Calculated properties

Zr4AlS8 (F-43m, #216) by r2SCAN+rVV10 → net magnetic moment 0.00 μB/formula unit
HfZnAl (Imma) by DFT (PBEsol) → net magnetic moment 0.00 μB/formula unit
Fe4IrRhSi2 (P-4m2) by TM (remark: another spin order may be lower) → net magnetic moment 9.85 μB/formula unit
Sn12AgSr3O16 (P1, #1) by DFT (r2SCAN) → net magnetic moment 0.00 μB/formula unit
SnNbSe2 (P63/mmc) by r2SCAN+rVV10 → net magnetic moment 0.00 μB/formula unit
RbNbO3 (P63/mmc) by DFT (r2SCAN) → net magnetic moment 0.00 μB/formula unit
CaBeO2 (P3121) by DFT (r2SCAN) → net magnetic moment 0.00 μB/formula unit
AlTeI (Pnnm, #58) by r2SCAN+rVV10 → net magnetic moment 0.00 μB/formula unit
NbMg2N3 (P-1, #2) by DFT (r2SCAN) → net magnetic moment 0.00 μB/formula unit
Pb2O3 (P21/c, #14) by DFT (r2SCAN) → net magnetic moment 0.00 μB/formula unit
CeHI2 (R3m, #160) by HSE06+D3(BJ) (remark: another spin order may be lower) → net magnetic moment 1.0 μB/formula unit
Fr2LiOsC6N6 (Fm-3m, #225) by r2SCAN+rVV10 → net magnetic moment 1.00 μB/formula unit
MnGe2I6 (C2/m, #12) by mBJ (remark: another spin order may be lower) → net magnetic moment 5.00 μB/formula unit
FeLa2GeO6 (P-1, #2) by r2SCAN+U → net magnetic moment 0.00 μB/formula unit
Sn3Sb2Te3 (P4/mmm) by DFT (r2SCAN) → net magnetic moment 0.00 μB/formula unit
CuLiNaF4 (Imma, #74) by r2SCAN+U → net magnetic moment 0.00 μB/formula unit